Calculated properties

formula  space group  method  remark  formation energy [eV atom⁻¹]
AcPaS4  P4/mmm  r2SCAN+rVV10  -  -2.10
NaAgPtH6  P312  r2SCAN+rVV10  -  -0.13
Ba2O18Te3V4  C2/c  vdW-DF3-opt2  -  -2.26
BiIn5Se9  Cm  MS-PBEl  doubtful: it includes the strain energy of another functional's geometry  -0.43
Ti5Be2B8  Amm2  DFT-r2SCAN  -  -0.92
Au4Cu  I4/mmm  DFT-HSE06  doubtful: it includes the strain energy of another functional's geometry  -0.03
CdO2Sr2Te2Zn  P3m1  DFT-PBEsol  -  -1.58
S5TiY2  Pnma  DFT-r2SCAN  -  -2.02
Hg6S5Se  P31m  PET-OMat-S (machine-learned potential)  -  -0.13
Mn2Sn2Sr  I4/mmm  DFT (LDA)  doubtful: it includes the strain energy of another functional's geometry  -0.01
Bi2Hf3Ni4Sb2  I-42m  DFT-r2SCAN  -  -0.50
NPS  P32  DFT-r2SCAN  -  -0.13
Rh2W  Immm  PET-OMat-S (machine-learned potential)  -  -0.19
vanadium tetraphosphide (VP4)  C2/c  DFT-r2SCAN  -  -0.45
NbCuSi  P4/nmm  DFT-r2SCAN  -  -0.53
As2CsO5Rb  P1  MS-PBEl  doubtful: it includes the strain energy of another functional's geometry  -1.48
N2ScTi2  Immm  DFT-r2SCAN  -  -1.70
AlN3Zr4  P63/mmc  DFT-PBEsol  -  -1.58
CaFe2O4-type BaEr2O4  -  DFT-r2SCAN  -  -3.65
defect chalcopyrite mercury gallium selenide  -  r2SCAN+rVV10  -  -0.60
Se4TeZn5  P3m1  SevenNet-l3i5 (machine-learned potential)  -  -0.64
Ca6IrTe2  P-62m  r2SCAN+rVV10  -  -0.90
alpha-BaHfO8P2  -  DFT-r2SCAN  -  -3.10
Sc3Pd4Zn  R-3m  DFT-r2SCAN  -  -0.84